| crystal | symmetry | case | method | remark | result |
|---|---|---|---|---|---|
| In2GaAlTe4 | I-42m | (100) surface, 12.4 Å film | HISS | doubtful: it includes the strain energy of another functional's geometry | surface energy 0.15 J/m2 |
| Ba3MoN4 | Pbca | - | DFT (r2SCAN) | - | field gradient Vzz (Mo) -3.71 ×10²¹ V/m²; field gradient's asymmetry (Mo) 0.66; quadrupole coupling size (Mo) 1.97 MHz; highest NQR line (Mo) 0.552 MHz |
| TaNi2 | I4/mmm | - | PBEsol + spin-orbit coupling | - | plasma energy 4.2 eV; root mean square Fermi speed 0.44 ×10⁶ m/s; states of both spins at Fermi level 0.44 per eV per atom; electron phonon coupling lambda 0.31; transport electron phonon coupling 0.29; phonon energy below which half of the transport coupling lies 18 meV |
| Ca-Au-Ga compound Ca3Au3Ga | C2/m, #12 | - | DFT (r2SCAN) | - | states at the Fermi level per eV per atom of its element (Ca 3d) 0.44; states at the Fermi level per eV per atom of its element (Au 5d) 0.066; states at the Fermi level per eV per atom of its element (Ga 4s) 0.058; states at the Fermi level per eV per atom of its element (Ga 4p) 0.93 |
| Y2RhSb (yttrium rhodium antimonide) | P2_1/m, #11 | - | DFT (r2SCAN) | - | shear modulus 36.8 GPa; Young's modulus 96.1 GPa; Poisson ratio 0.31; density 6.80 g/cm³; hydrostatic bulk modulus 81.3 GPa; universal anisotropy index 1.1 |
| K3NaNp2O6 | C2/c | - | r2SCAN+U | - | theoretical least direct gap 2.06 eV; theoretical band gap with spin-orbit coupling 1.74 eV |
| Ba3Ir(CN)3 | P6_3/m, #176 | - | r2SCAN + spin-orbit coupling | The undoped crystal's own electrons and holes change the coefficient by 10 μV/K or more up to 10¹⁸ per cm³ at 600 K and up to 10¹⁹ at 900 K, and the second set's often at heavier doping and lower temperature too. Those values, of which some even have their sign reversed, hang on the gap, and on giving electrons and holes the same relaxation time. r2SCAN usually makes a gap too narrow. HSE06 gives these bands a gap of 1.15 eV | undoped Seebeck coefficient (a, 600 K) -516 μV/K; undoped Seebeck coefficient (a, 900 K) -392 μV/K; undoped Seebeck coefficient (c, 600 K) 299 μV/K; undoped Seebeck coefficient (c, 900 K) 227 μV/K |
| LaBi3S6 | P21/m | - | HSE06 + spin-orbit coupling | - | undoped Seebeck coefficient (best conducting, 900 K) -219 μV/K; undoped Seebeck coefficient (second, 900 K) -250 μV/K; undoped Seebeck coefficient (third, 900 K) 204 μV/K |
| Ni5SnTe2 | I4/mmm | - | r2SCAN+rVV10 | - | interband ε2 (0.5 eV) 41; interband ε2 (0.75 eV) 42; interband ε2 (1 eV) 39; interband ε2 (1.25 eV) 40; interband ε2 (1.5 eV) 29; interband ε2 (2 eV) 18 |
| K3Ho3US8 | R-3m | - | r2SCAN+rVV10 | - | mean electron effective mass 11.00 m_e |
| Sc-Ir-Al compound Sc6Ir7Al16 | Fm-3m, #225 | (111) surface, 3 Sc termination above 3 Al and, on the other side, 3 Al termination above Ir4Al2 | DFT (r2SCAN) | - | mean surface energy 1.71 J/m²; mean tensile surface stress averaged over directions 2.3 N/m |
| Si3H | R-3m, #166 | - | r2SCAN+rVV10 shifted to the HSE06 gap | - | theoretical onset above band gap 1.77 eV; onset of direct absorption at 10 per μm 3.32 eV; direct absorption at 589 nm 0.0093 per μm; efficiency of an ideal solar cell 0.5 μm thick by direct absorption 1.7 % |